DFT results

- Bi6RhNi [C2/m]: r²SCAN+rVV10 mean Bader basin volume (Ni) 14.9 Å³, mean Bader basin volume (Rh) 20.6 Å³, mean Bader basin volume (Bi) 30.7 Å³
- Zn8Pt2Rh [Immm]: r2SCAN meta-GGA mean Bader basin volume (Rh) 17.8 Å³, mean Bader basin volume (Pt) 20.7 Å³, mean Bader basin volume (Zn) 12.4 Å³
- Au3NiSc2 [P4mm]: r2SCAN meta-GGA mean Bader basin volume (Sc) 10.2 Å³, mean Bader basin volume (Ni) 15.9 Å³, mean Bader basin volume (Au) 22.4 Å³
- AlZnTiSc [I-4m2]: r2SCAN meta-GGA mean Bader basin volume (Sc) 11.7 Å³, mean Bader basin volume (Ti) 14.0 Å³, mean Bader basin volume (Zn) 21.4 Å³, mean Bader basin volume (Al) 22.1 Å³